Computed values

DFT-r2SCAN gives the (100) surface of ZrRh3B (space group Pm-3m) (ending in half a plane of ZrRh over Rh2B) a vacuum work function of 3.7 eV.
DFT-PBEsol gives the (3 3 1) facet of dirhodium phosphide (Rh<sub>2</sub>P) (space group Fm-3m) a vacuum work function of 4.8 eV.
DFT-r2SCAN gives the (1 1 0) facet of strontium vanadium nitride (SrV<sub>4</sub>N<sub>4</sub>) (space group I4/m) a vacuum work function of 1.7 eV.
DFT-r2SCAN predicts that the (10-10) facet of Hf<sub>6</sub>ZrTi<sub>2</sub> intermetallic (space group P6/mmm) (thickness t = 8.4 Å) has a vacuum work function of 3.3 eV.
DFT-r2SCAN predicts that the (0001) surface of C14 YMg2 (space group P63/mmc) (ending in Y over Mg) has a vacuum work function of 3.4 eV.
DFT-r2SCAN predicts that the (10-10) facet of niobium vanadium selenide (Nb<sub>3</sub>VSe<sub>6</sub>) (space group P6<sub>3</sub>22) (Nb<sub>2</sub>Se<sub>4</sub> termination above Nb<sub>2</sub>VSe<sub>4</sub>) has a vacuum work function of 4.5 eV.
DFT-r2SCAN gives the B20 rhodium silicide(2 1 0) surface a vacuum work function of 4.9 eV.
DFT-r2SCAN gives the (0 1 1) facet of Nb<sub>4</sub>Mo<sub>3</sub>Ru intermetallic (space group Pmmm) (half a layer of NbRu termination above NbMo) a vacuum work function of 3.8 eV.
DFT-r2SCAN gives the (10-11) facet of Y<sub>2</sub>Rh<sub>3</sub>Pt intermetallic (space group R-3m) (half a layer of Rh termination above Y) a vacuum work function of 3.1 eV.
rev-vdW-DF2 gives the (10-11) surface of La4ZnAl2 (space group R-3m) (13.4 Å film) a vacuum work function of 3.1 eV.
DFT-r2SCAN predicts that the (10-10) facet of LaIr<sub>2</sub>PdAl<sub>4</sub> intermetallic (space group R-3m) (thickness t = 4.9 Å) has a vacuum work function of 3.8 eV.
DFT-r2SCAN predicts that the (1 1 1) facet of CaCr<sub>2</sub>Al<sub>20</sub> intermetallic (space group Fd-3m) (3 Al termination above 3 Al and 6 Al) has a vacuum work function of 4.4 eV.
DFT-r2SCAN predicts that the E-phase TiNiSi(1 0 0) surface (half a layer of Ti termination above Ti) has a vacuum work function of 3.2 eV.
DFT-r2SCAN predicts that the (1 0 0) facet of SrCu<sub>2</sub>Sn<sub>2</sub> intermetallic (space group C2/m) (half a layer of Sr termination above Sn) has a vacuum work function of 1.9 eV.
DFT-PBEsol gives a (100) film of ZrTiAg (about 9 Å thick, with Cu for the outermost Ag) a vacuum work function of 3.6 eV.
DFT-r2SCAN predicts that the (100) surface of ZrRuRhAl (space group F-43m) (ending in RuRh over ZrAl) has a vacuum work function of 4.0 eV.
DFT-r2SCAN gives the (0001) facet of TaRu<sub>3</sub> intermetallic (space group R-3m) (3 Ru termination above Ta) a vacuum work function of 4.8 eV.
DFT-PBEsol predicts that the (1 1 0) facet of PaAu<sub>2</sub>Sn intermetallic (space group Fm-3m) has a vacuum work function of 4.3 eV.
DFT-r2SCAN gives the (010) surface of Ca2Cu3Si (space group Cm) (ending in Ca2Cu3Si over Ca2Cu3Si) a vacuum work function of 3.2 eV.
DFT-r2SCAN predicts that the (100) surface of Pd7InGe2 (space group I4/mmm) (4.0 Å film) has a vacuum work function of 4.7 eV.
DFT-r2SCAN predicts that the (0 0 1) facet of Ti<sub>3</sub>MnFe<sub>2</sub> intermetallic (space group P4/mmm) (Ti termination above Fe, Ti and Fe) has a vacuum work function of 3.7 eV.
DFT-r2SCAN predicts that the (2 0 1) facet of LaAg<sub>3</sub>Au intermetallic (space group P2<sub>1</sub>/m) has a vacuum work function of 3.7 eV.
DFT-r2SCAN gives the (1 0 1) facet of barium zinc gallium silicide (BaZnGa<sub>2</sub>Si) (space group Imm2) (Ba termination above Ga) a vacuum work function of 1.9 eV.
DFT-r2SCAN predicts that the ordered Sr<sub>0.25</sub>Ca<sub>0.75</sub>Mg<sub>2</sub>(0001) surface (space group R3m) (Sr termination above Mg) has a vacuum work function of 2.7 eV.
DFT-r2SCAN gives the (1 0 1) facet of magnesium zirconium nitride (MgZr<sub>3</sub>N<sub>4</sub>) (space group I4/mmm) (ZrN termination above ZrN and ZrN) a vacuum work function of 2.3 eV.
DFT-r2SCAN predicts that the (1 0 0) facet of CoPd<sub>3</sub>Cu<sub>2</sub> intermetallic (space group P4/mmm) (half a layer of Pd termination above CoCu<sub>2</sub>) has a vacuum work function of 4.5 eV.
DFT (LDA) gives a slab model of the (001) surface of Fe<sub>2</sub>Pt intermetallic (thickness ≈ 11 Å) a vacuum work function of 5.0 eV.
DFT-r2SCAN predicts that the (1 0 0) facet of YCoGa intermetallic (space group Pnma) (Y termination above Co) has a vacuum work function of 2.6 eV.
vdW-DF3-opt2 predicts that the (1 0 0) facet of Zn<sub>2</sub>In<sub>3</sub> intermetallic (space group P4/mbm) (thickness t = 7.2 Å) has a vacuum work function of 4.3 eV.
DFT-r2SCAN predicts that the (0 1 0) facet of La<sub>8</sub>CoRuRh<sub>2</sub> intermetallic (space group P2/m) (half a layer of La<sub>2</sub>Rh termination above La<sub>2</sub>Co) has a vacuum work function of 2.7 eV.
DFT-r2SCAN predicts that the (0 1 0) facet of praseodymium rhodium silicide (PrRhSi<sub>2</sub>) (space group Cmcm) (Si termination above Pr) has a vacuum work function of 4.5 eV.
r2SCAN+rVV10 predicts that the (0001) facet of Er<sub>6</sub>MnBi<sub>2</sub> intermetallic (space group P-62m) (Er<sub>3</sub>Mn termination above Er<sub>3</sub>Bi<sub>2</sub>) has a vacuum work function of 3.4 eV.